Calculated properties

WCrRhIr in Pmmm by r²SCAN → elastic stiffness C11 517 GPa, elastic stiffness C12 215 GPa, elastic stiffness C13 190 GPa, elastic stiffness C22 425 GPa, elastic stiffness C23 210 GPa, elastic stiffness C33 398 GPa
W3B2 in Immm by r²SCAN (remark: elastically unstable) → elastic stiffness C11 570 GPa, elastic stiffness C12 222 GPa, elastic stiffness C13 251 GPa, elastic stiffness C22 627 GPa, elastic stiffness C23 189 GPa, elastic stiffness C33 526 GPa